With PBEsol, we obtain for Mn2Pt3Pd3 (P1, No. 1) (at the lattice parameters of Mn2Pt3Ni3) a ⟨d_NN⟩ of 2.502 Å and a ⟨d_NN⟩ (Pd site, 12-fold coordination) of 2.622 Å.
Calculations on AlB2N2P (I-4m2, No. 119) (under uniaxial strain of +3% in the [001] direction, other dimensions fixed) with r2SCAN yield a ⟨d_NN⟩ of 1.790 Å, a shortest B–neighbor distance in the first coordination shell of 1.734 Å and a longest B–neighbour distance in the first coordination sphere of 1.923 Å.
Calculations on the CaHgO2 (11-20) surface (P63/mmc, No. 194) (t_film = 7.1 Å) with r2SCAN yield a ⟨d_NN⟩ of 2.037 Å, a slab thickness between the outermost nuclei of 5.298 Å and a closest atom–atom distance of 1.955 Å.
With r2SCAN, we obtain for the LaAu2ZnGa (100) surface (I-4m2, No. 119) (t_film = 8.6 Å) a ⟨d_NN⟩ of 2.677 Å, a slab thickness between the outermost nuclei of 6.800 Å and a closest atom–atom distance of 2.532 Å.
With r2SCAN, we obtain for Sr2Ti2Sb2OF2 (I4/mmm, No. 139) (biaxially strained by +2% in the (001) plane, cell otherwise fixed) a ⟨d_NN⟩ of 2.458 Å, a shortest F–neighbor distance in the first coordination shell of 2.512 Å and a longest F–neighbour distance in the first coordination sphere of 2.512 Å.
Calculations on Cs3Au3P2 (R-3m) (+2.25% uniaxial strain along [11-20], other dimensions held) with HSE06 yield a ⟨d_NN⟩ of 2.874 Å, a shortest Au–neighbor distance in the first coordination shell of 2.386 Å and a longest Au–neighbour distance in the first coordination sphere of 2.389 Å.
With HSE06, we obtain for SrInAlSe4 (P4/nbm) (on the lattice of SrGaAlSe4) a ⟨d_NN⟩ of 2.537 Å and a ⟨d_NN⟩ (In site, 4-fold coordination) of 2.556 Å.
Calculations on VHf3S4Te4 (P3m1) (+1.2% shear strain between [11-20] and [0001]) with r²SCAN+rVV10 (remark: doubtful: the cells may differ in a second way, such as a distortion that only some of them made, so their differences needn't come from the stated change) yield a ⟨d_NN⟩ of 2.639 Å.
Calculations on CsInVCl6 (P312) (spins 90° spiral) with PBEsol yield a ⟨d_NN⟩ of 2.552 Å.
Calculations on a 2D sheet of Sb4S2SeTe3 (Cm, No. 8) (thickness 1 layer) with r²SCAN+D3(BJ) yield a ⟨d_NN⟩ of 2.774 Å, a thickness between the outermost atoms of 7.222 Å, a unit-cell edge length a of 4.072 Å and a b lattice parameter of 7.177 Å.
With r2SCAN, we obtain for Zr4TiTaN6 (Amm2, No. 38) (biaxially strained by +2% in the (100) plane, cell otherwise fixed) a ⟨d_NN⟩ of 2.249 Å, a shortest Ti–neighbor distance in the first coordination shell of 2.240 Å and a longest Ti–neighbour distance in the first coordination sphere of 2.268 Å.
With HSE06, we obtain for the KScO2 (11-20) surface (P63/mmc, No. 194) (t_film = 4.8 Å) a ⟨d_NN⟩ of 2.144 Å, a slab thickness between the outermost nuclei of 4.400 Å and a closest atom–atom distance of 1.970 Å.
With rev-vdW-DF2, we obtain for MnTe2 (manganese ditelluride) (Cmce, No. 64) (biaxially strained by +1.6% in the (001) plane, cell otherwise fixed) a ⟨d_NN⟩ of 2.670 Å, a shortest Mn–neighbor distance in the first coordination shell of 2.670 Å and a longest Mn–neighbour distance in the first coordination sphere of 2.683 Å.
With r²SCAN+D3(BJ), we obtain for a 2D sheet of InSb3STe5 (Cm, No. 8) (2L) a ⟨d_NN⟩ of 2.863 Å, a thickness between the outermost atoms of 17.33 Å and an average layer spacing d_avg of 10.16 Å.
With HSE06, we obtain for the Sr2PdO4 (010) surface (Pbam, No. 55) (t_film = 4.9 Å) a ⟨d_NN⟩ of 2.098 Å, a slab thickness between the outermost nuclei of 3.593 Å and a closest atom–atom distance of 2.017 Å.
With r2SCAN, we obtain for TiPtAg (I4mm, No. 107) (at the lattice parameters of TiNiAg) a ⟨d_NN⟩ of 2.610 Å and a ⟨d_NN⟩ (Pt site, 9-fold coordination) of 2.661 Å.
Calculations on Hf3Zr2TiCu6 (Cmm2, No. 35) (at the lattice parameters of Hf3Zr2TiAg6) with r2SCAN yield a ⟨d_NN⟩ of 2.785 Å and a ⟨d_NN⟩ (Cu site, 14-fold coordination) of 3.059 Å.
Calculations on Cs2Li2RhO4 (Immm, No. 71) (biaxially strained by +3% in the (001) plane, cell otherwise fixed) with r2SCAN yield a ⟨d_NN⟩ of 2.200 Å, a shortest Cs–neighbor distance in the first coordination shell of 3.190 Å and a longest Cs–neighbour distance in the first coordination sphere of 3.719 Å.
Calculations on SrPbW2O8 (I-4, No. 82) (at the lattice parameters of BaSrW2O8) with HSE06 yield a ⟨d_NN⟩ of 1.937 Å and a ⟨d_NN⟩ (Pb site, 8-fold coordination) of 2.704 Å.
With r2SCAN, we obtain for Zn3Cd3S5Se (P1, No. 1) (at the lattice parameters of Mg3Zn3S5Se) a ⟨d_NN⟩ of 2.353 Å and a ⟨d_NN⟩ (Cd site, 4-fold coordination) of 2.514 Å.
Calculations on Ba2Cu2PSbF2 (P4mm, No. 99) (at the lattice parameters of Ba2Cu2AsSbF2) with r2SCAN yield a ⟨d_NN⟩ of 2.546 Å and a ⟨d_NN⟩ (P site, 4-fold coordination) of 2.386 Å.
Calculations on the (100) surface of Cd2HgTe3 (Pmn21) (9.2 Å film) with HSE06 yield a ⟨d_NN⟩ of 2.782 Å, a slab thickness between the outermost nuclei of 7.472 Å and a closest atom–atom distance of 2.768 Å.
Calculations on the Rh3Ni (110) surface (Pmmm, No. 47) (t_film = 4.3 Å) with PBEsol yield a ⟨d_NN⟩ of 2.551 Å, a slab thickness between the outermost nuclei of 2.088 Å and a closest atom–atom distance of 2.528 Å.
With PBEsol, we obtain for TiIr2Ga (Fm-3m, No. 225) (at the lattice parameters of MnIr2Ga) a ⟨d_NN⟩ of 2.602 Å and a ⟨d_NN⟩ (Ti site, 8-fold coordination) of 2.602 Å.